Calculated properties

MACE-MPA-0 (machine-learned potential) gives Cu2InGaSe4 (space group Ama2) a unit cell volume of 769.7 Å³, a number of atoms in the cell of 32 and a volume per atom of 24.05 Å³. DFT (r2SCAN) gives CsCuF3 (space group Cmcm) a unit cell volume (Z = 4) of 356.4 Å³. DFT (LDA) gives CuAu-ordered In0.5Ga0.5Sb a unit cell volume of 124.1 Å³ and a number of atoms in the cell of 4. DFT (r2SCAN) predicts that Y2AgAuTe (space group P-6m2) has a unit cell volume of 133.2 Å³, a number of atoms in the cell of 5 and a volume per atom of 26.63 Å³. r2SCAN+rVV10 gives TaFe2As3 (space group Amm2) a unit cell volume (12 atoms) of 188.8 Å³. PET-OMat-S (machine-learned potential) predicts that ordered PdGe0.25Si0.75 (space group Pm) has a unit cell volume (8 atoms) of 123.7 Å³. r2SCAN+D4 gives K2Cd2F4BrCl (space group I4mm) a unit cell volume (Z = 2) of 433.3 Å³. DFT (r2SCAN) predicts that RaPdTl (space group P-62m) has a unit cell volume (9 atoms) of 267.5 Å³. HSE06+D3 gives Ca2Zn2As2Te (space group R-3m) a unit cell volume (hexagonal axes, 21 atoms) of 477.3 Å³. PET-OMAD-S (machine-learned potential) gives Cd6HgSeTe6 (space group Cm) a unit cell volume (Z = 2) of 934.1 Å³ and a volume per atom of 33.36 Å³. AM05 predicts that Au2Ni3Sn2 (space group R-3m) has a unit cell volume (hexagonal axes) of 322.0 Å³ and a number of formula units Z of 3. r2SCAN+rVV10 gives Mg5SiP2 (space group Pmmn) a unit cell volume (64 atoms) of 1376 Å³ and a volume per atom of 21.50 Å³. PET-OMat-S+D3(BJ) (machine-learned potential) gives C2N2S3 (space group Pnma) (remark: doubtful: it relaxed to a cell whose proportions differ from the given one's by over 8%) a unit cell volume (Z = 4) of 524.6 Å³. SCAN+rVV10 predicts that RhPt3 (space group P4/mmm) has a unit cell volume of 57.64 Å³ and a number of formula units Z of 1. DFT (LDA) predicts that trigonal platinum dibismuthide (space group P31m) has a unit cell volume (Z = 3) of 226.2 Å³ and a volume per atom of 25.13 Å³. DFT (LDA) gives TiO (space group P-62m) a unit cell volume (Z = 3) of 59.15 Å³ and a volume per atom of 9.859 Å³. hybrid DFT (HSE06) predicts that ZrTi2InB (space group P4/mmm) has a unit cell volume of 86.51 Å³ and a number of formula units Z of 1. PET-OMAD-S (machine-learned potential) gives Ag6Au2Al (space group Immm) a unit cell volume (Z = 2) of 296.6 Å³. DFT-PBEsol gives ordered CdTe0.75Se0.25 (space group P-43m) a unit cell volume (8 atoms) of 261.2 Å³ and a volume per atom of 32.65 Å³. DFT (r2SCAN) gives Na8Ga2O7 (space group P2_1/c) a unit cell volume (68 atoms) of 892.8 Å³ and a volume per atom of 13.13 Å³. r2SCAN+rVV10 gives monoclinic digallium trisulfide a unit cell volume of 429.2 Å³, a number of atoms in the cell of 20 and a volume per atom of 21.46 Å³. r2SCAN+D3(BJ) predicts that BiAlSb2Te6 (space group R3m) has a unit cell volume (hexagonal axes, Z = 3) of 953.9 Å³ and a volume per atom of 31.80 Å³. SOGGA gives Sr3MgN (space group Pm-3m) a unit cell volume of 148.6 Å³, a number of formula units Z of 1 and a volume per atom of 29.71 Å³. DFT-PBE gives Na3LiFe4Se8 (space group P1) a unit cell volume of 417.1 Å³ and a number of formula units Z of 1. PET-OMat-S (machine-learned potential) predicts that YGe (space group P2_1/m) has a unit cell volume (Z = 2) of 91.85 Å³. DFT (r2SCAN) predicts that Sc2AgGa (space group Fm-3m) has a unit cell volume (16 atoms) of 310.6 Å³. DFT (r2SCAN) gives LiLaSi (space group P-62m) a unit cell volume (9 atoms) of 212.5 Å³. DFT (r2SCAN) predicts that Ru4O5 (space group Cmcm) has a unit cell volume (Z = 4) of 378.4 Å³. WC gives NbPt2 (space group Immm) a unit cell volume of 94.04 Å³ and a number of formula units Z of 2. PBE+D3(BJ) gives CdI2-type hafnium(IV) sulfide a unit cell volume of 64.53 Å³, a number of atoms in the cell of 3 and a volume per atom of 21.51 Å³. r2SCAN+rVV10 gives Ca5Sn3Br16 (space group Cm) a unit cell volume (48 atoms) of 1631 Å³. rVV10 predicts that CuZnBi (space group Cmcm) has a unit cell volume (Z = 4) of 252.7 Å³.